Computed values

Formula & Symmetry & Case & Functional & Mean isomer shift against Ir metal [mm/s] \\
\hline
B$_5$Ir$_3$Ta$_2$ & Imm2 & Ir-193 Mossbauer data & r²SCAN & 0.23 \\
Ir$_3$La$_2$MgSb$_4$ & P-4m2 & Ir-193 Mossbauer data & r²SCAN & -0.48 \\